First-principles data

1. MoPt3Si4 in Pnma, interstitial Cl: DFT (r2SCAN) (remark: with the framework broken) binding energy of one added Cl atom -5.06 eV